La3BiO2 (I4/mmm) by r2SCAN meta-GGA => field gradient Vzz (Bi) 22.3 ×10²¹ V/m², field gradient's asymmetry (Bi) 0.00, quadrupole coupling size (Bi) 227 MHz, highest NQR line (Bi) 37.8 MHz, field gradient Vzz (O) -1.09 ×10²¹ V/m², field gradient's asymmetry (O) 0.00
scandium manganese carbide (ScMn3C2) (Amm2, No. 38) by r2SCAN meta-GGA => field gradient Vzz (Sc) 3.87 ×10²¹ V/m², field gradient's asymmetry (Sc) 0.70, quadrupole coupling size (Sc) 20.6 MHz, highest NQR line (Sc) 4.18 MHz
strontium zinc tin nitride (Sr2ZnSnN) (P2_1/m, No. 11) by r2SCAN+rVV10 => field gradient Vzz (N) 2.06 ×10²¹ V/m², field gradient's asymmetry (N) 0.26, quadrupole coupling size (N) 1.02 MHz, highest NQR line (N) 0.829 MHz
Zr3RhPdAuZn3 (P-6, No. 174) by r2SCAN meta-GGA => field gradient Vzz (Pd) 13.4 ×10²¹ V/m², field gradient's asymmetry (Pd) 0.00, quadrupole coupling size (Pd) 214 MHz, highest NQR line (Pd) 64.1 MHz, field gradient's asymmetry (Zn) 1
platinum indium arsenide (Pt5InAs) (P4/mmm, No. 123) by r2SCAN meta-GGA => field gradient Vzz (In) 0.39 ×10²¹ V/m², field gradient's asymmetry (In) 0.00, quadrupole coupling size (In) 7.19 MHz, highest NQR line (In) 1.20 MHz, field gradient Vzz (As) 2.53 ×10²¹ V/m², field gradient's asymmetry (As) 0.00
Hf3Rh2Pd (Cmmm) by r2SCAN meta-GGA => field gradient Vzz (Pd) -2.08 ×10²¹ V/m², field gradient's asymmetry (Pd) 0.34, quadrupole coupling size (Pd) 33.3 MHz, highest NQR line (Pd) 9.77 MHz
MgSiTeO6 (P-31c, No. 163) by r2SCAN meta-GGA => field gradient Vzz (Te) 4.55 ×10²¹ V/m², field gradient's asymmetry (Te) 0.00, field gradient Vzz (O) -10.4 ×10²¹ V/m², field gradient's asymmetry (O) 0.90, quadrupole coupling size (O) 6.46 MHz, highest NQR line (O) 1.74 MHz
scandium zirconium nickel telluride (Sc3Zr3NiTe2) (P-62m, No. 189) by r2SCAN meta-GGA => field gradient Vzz (Te) -9.48 ×10²¹ V/m², field gradient's asymmetry (Te) 0.01
Hf5VFe4 (P4/mmm) by r2SCAN meta-GGA => field gradient Vzz (V) 3.84 ×10²¹ V/m², field gradient's asymmetry (V) 0.00, quadrupole coupling size (V) 4.83 MHz, highest NQR line (V) 1.03 MHz
Ba2SnS3F2 (Pnma, No. 62) by r2SCAN meta-GGA => field gradient Vzz (Ba) 3.16 ×10²¹ V/m², field gradient's asymmetry (Ba) 0.11, quadrupole coupling size (Ba) 18.0 MHz, highest NQR line (Ba) 9.03 MHz, field gradient Vzz (Sn) -17.2 ×10²¹ V/m², field gradient's asymmetry (Sn) 0.14
Pd2PtAu2 intermetallic (R-3m, No. 166) by r2SCAN meta-GGA => field gradient Vzz (Pd) -1.79 ×10²¹ V/m², field gradient's asymmetry (Pd) 0.00, quadrupole coupling size (Pd) 28.5 MHz, highest NQR line (Pd) 8.55 MHz
Tl2NpO2Cl4 (C2/m) by r2SCAN+U => field gradient Vzz (Tl) -2.86 ×10²¹ V/m², field gradient's asymmetry (Tl) 0.28, field gradient Vzz (O) 1.97 ×10²¹ V/m², field gradient's asymmetry (O) 0.13, quadrupole coupling size (O) 1.22 MHz, highest NQR line (O) 0.364 MHz
ordered Sr0.5Ca0.5Sn2 (F-43m, No. 216) by r2SCAN meta-GGA => field gradient Vzz (Sr) 0.00 ×10²¹ V/m², field gradient Vzz (Ca) 0.00 ×10²¹ V/m², field gradient Vzz (Sn) 9.43 ×10²¹ V/m², field gradient's asymmetry (Sn) 0.00
YCuSnSeS2 (Cmcm, No. 63) by r2SCAN meta-GGA => field gradient Vzz (Sn) 4.67 ×10²¹ V/m², field gradient's asymmetry (Sn) 0.38, field gradient Vzz (Se) -12.4 ×10²¹ V/m², field gradient's asymmetry (Se) 0.16, field gradient Vzz (S) 2.40 ×10²¹ V/m², field gradient's asymmetry (S) 0.22
barium palladium silver antimonide (BaPdAgSb2) (P4/nmm, No. 129) by r2SCAN+rVV10 => field gradient Vzz (Ba) -0.30 ×10²¹ V/m², field gradient's asymmetry (Ba) 0.00, quadrupole coupling size (Ba) 1.70 MHz, highest NQR line (Ba) 0.848 MHz, field gradient Vzz (Pd) 1.02 ×10²¹ V/m², field gradient's asymmetry (Pd) 0.00
lead uranium selenide (Pb2U3Se8) (C2/m, No. 12) by r2SCAN+rVV10 => field gradient Vzz (Pb) 12.8 ×10²¹ V/m², field gradient's asymmetry (Pb) 0.67
Mg(ClO4)2·2H2O (C2/m, No. 12) by r2SCAN+rVV10 => field gradient Vzz (Mg) -1.69 ×10²¹ V/m², field gradient's asymmetry (Mg) 0.01, quadrupole coupling size (Mg) 8.12 MHz, highest NQR line (Mg) 2.43 MHz, field gradient Vzz (H) 4.16 ×10²¹ V/m², field gradient's asymmetry (H) 0.13
yttrium scandium oxide (Y3ScO6) (Ia-3, No. 206) by r2SCAN meta-GGA => field gradient Vzz (Y) -7.87 ×10²¹ V/m², field gradient's asymmetry (Y) 0.98, field gradient Vzz (Sc) 4.18 ×10²¹ V/m², field gradient's asymmetry (Sc) 0.00, quadrupole coupling size (Sc) 22.3 MHz, highest NQR line (Sc) 4.77 MHz
calcium platinum copper boride (CaPt6CuB2) (P6/mmm, No. 191) by r2SCAN meta-GGA => field gradient Vzz (Ca) 0.95 ×10²¹ V/m², field gradient's asymmetry (Ca) 0.00, quadrupole coupling size (Ca) 0.937 MHz, highest NQR line (Ca) 0.201 MHz, field gradient Vzz (Cu) 6.81 ×10²¹ V/m², field gradient's asymmetry (Cu) 0.00
ζ-dimanganese nitride by r2SCAN meta-GGA => field gradient Vzz (Mn) -6.18 ×10²¹ V/m², field gradient's asymmetry (Mn) 0.60, quadrupole coupling size (Mn) 49.3 MHz, highest NQR line (Mn) 13.9 MHz, field gradient Vzz (N) 0.80 ×10²¹ V/m², field gradient's asymmetry (N) 0.44
silver niobium chloride (Ag6NbCl12) (R-3, No. 148) by r2SCAN+rVV10 => field gradient Vzz (Ag) -4.37 ×10²¹ V/m², field gradient's asymmetry (Ag) 0.11, field gradient Vzz (Nb) -0.13 ×10²¹ V/m², field gradient's asymmetry (Nb) 0.00, quadrupole coupling size (Nb) 0.994 MHz, highest NQR line (Nb) 0.166 MHz
Sc3Ni2In intermetallic (P4/mmm, No. 123) by r2SCAN meta-GGA => field gradient Vzz (Ni) 0.64 ×10²¹ V/m², field gradient's asymmetry (Ni) 0.00, quadrupole coupling size (Ni) 2.51 MHz, highest NQR line (Ni) 1.26 MHz, field gradient Vzz (In) -7.84 ×10²¹ V/m², field gradient's asymmetry (In) 0.00
Tl2LaPmS4 (P2/m) by r2SCAN+rVV10 => field gradient Vzz (La) 5.25 ×10²¹ V/m², field gradient's asymmetry (La) 0.16, quadrupole coupling size (La) 26.2 MHz, highest NQR line (La) 5.59 MHz
barium manganese antimonide (BaMnSb2) (I4/mmm, No. 139) by r2SCAN+rVV10 => field gradient Vzz (Ba) -1.59 ×10²¹ V/m², field gradient's asymmetry (Ba) 0.00, quadrupole coupling size (Ba) 9.07 MHz, highest NQR line (Ba) 4.54 MHz, field gradient Vzz (Mn) 1.04 ×10²¹ V/m², field gradient's asymmetry (Mn) 0.00
strontium chromium iridium phosphide (SrCrIrP2) (I-4m2, No. 119) by r2SCAN meta-GGA => field gradient Vzz (Sr) -3.23 ×10²¹ V/m², field gradient's asymmetry (Sr) 0.00, quadrupole coupling size (Sr) 23.8 MHz, highest NQR line (Sr) 3.97 MHz, field gradient Vzz (Cr) 2.12 ×10²¹ V/m², field gradient's asymmetry (Cr) 0.00
titanium vanadium carbide (TiV5C6) (C2/m, No. 12) by r2SCAN meta-GGA => field gradient Vzz (Ti) -0.29 ×10²¹ V/m², field gradient's asymmetry (Ti) 0.08, quadrupole coupling size (Ti) 1.72 MHz, highest NQR line (Ti) 0.368 MHz
Ni5CuZn6 intermetallic (Cmmm, No. 65) by r2SCAN meta-GGA => field gradient Vzz (Cu) -0.47 ×10²¹ V/m², field gradient's asymmetry (Cu) 0.94, quadrupole coupling size (Cu) 2.51 MHz, highest NQR line (Cu) 1.43 MHz
cesium indium thorium chloride (CsInThCl6) (P-31c, No. 163) by r2SCAN+rVV10 => field gradient Vzz (Cl) 2.32 ×10²¹ V/m², field gradient's asymmetry (Cl) 0.96, quadrupole coupling size (Cl) 4.57 MHz, highest NQR line (Cl) 2.62 MHz
manganese cobalt arsenide (MnCo6As4) (P-6m2, No. 187) by r2SCAN meta-GGA => field gradient Vzz (Mn) -1.27 ×10²¹ V/m², field gradient's asymmetry (Mn) 0.00, quadrupole coupling size (Mn) 10.2 MHz, highest NQR line (Mn) 3.05 MHz
potassium magnesium hafnium selenide (K2MgHf2Se6) (C2/m, No. 12) by r2SCAN+rVV10 => field gradient Vzz (K) -1.84 ×10²¹ V/m², field gradient's asymmetry (K) 0.08, quadrupole coupling size (K) 2.68 MHz, highest NQR line (K) 1.34 MHz, field gradient Vzz (Mg) -0.137 ×10²¹ V/m², field gradient's asymmetry (Mg) 0.32
Ca3Pd2Ag4 intermetallic (C2/m, No. 12) by r2SCAN meta-GGA => field gradient Vzz (Pd) -6.69 ×10²¹ V/m², field gradient's asymmetry (Pd) 0.90, quadrupole coupling size (Pd) 107 MHz, highest NQR line (Pd) 28.7 MHz
Y2IrIn intermetallic (P4/mmm, No. 123) by r2SCAN meta-GGA => field gradient Vzz (Y) 0.34 ×10²¹ V/m², field gradient's asymmetry (Y) 0.00, field gradient Vzz (In) -8.14 ×10²¹ V/m², field gradient's asymmetry (In) 0.00, quadrupole coupling size (In) 152 MHz, highest NQR line (In) 25.3 MHz